Calculated properties

According to r2SCAN+rVV10, Ni(001) on CaF2(111) (fluorite structure) (remark: this method failed a lab check: a work of adhesion's change between two substrates) has an interfacial cleavage energy of 0.61 J/m², an interfacial work of adhesion (bounded above by 2γ of the metal) of 0.61 J/m² and a Young contact angle θY of 142 °.